Q: What does r2SCAN give for strontium sulphate [Pnma]?
A: The unit cell volume is 336.7 Å³ and the number of formula units Z is 4.

Task: estimate the PBEsol result for Ag3Sn4 intermetallic [I4/mmm].
Answer: unit cell volume (Z = 2) 309.6 Å³

Q: What does r2SCAN give for Li2Cr3RuO8 (lithium chromium ruthenium oxide) [R3m]?
A: The conventional cell volume (hexagonal axes, 42 atoms) is 417.5 Å³.

Q: What does HSE06 give for Ru4PtAl5 [P4/mmm]?
A: The unit-cell volume (Z = 1) is 133.2 Å³.

Q: What does TPSS give for Cs2HfBr3I3 [R3m]?
A: The unit cell volume (hexagonal axes) is 1228 Å³ and the number of atoms in the cell is 27.

Task: estimate the r2SCAN result for Sr3EuO4 [Pm-3m].
Answer: unit-cell volume 135.7 Å³ and number of formula units Z 1

Q: What does LDA give for Ga3AlSb3As [Amm2]?
A: The unit cell volume (16 atoms) is 428.4 Å³ and the volume per atom is 26.77 Å³.

Task: estimate the r2SCAN result for MnP-type palladium monosilicide.
Answer: unit cell volume 118.2 Å³ and number of formula units Z 4

Q: What does PBE give for Y2Sc2InN5 (yttrium scandium indium nitride) [I4/mmm]?
A: The unit cell volume (20 atoms) is 264.4 Å³ and the volume per atom is 13.22 Å³.

Task: estimate the HSE06+D3 result for gadolinium ferrite [Pnma].
Answer: unit-cell volume 224.6 Å³, number of atoms in the cell 20 and volume per atom 11.23 Å³

Q: What does r2SCAN give for NaPbF3 (sodium lead fluoride) [R3c]?
A: The cell volume (hexagonal axes, 30 atoms) is 473.7 Å³.

Q: What does PBEsol give for Hf3NbC2Si2 [P-6m2]?
A: The conventional cell volume is 236.7 Å³ and the number of atoms in the cell is 16.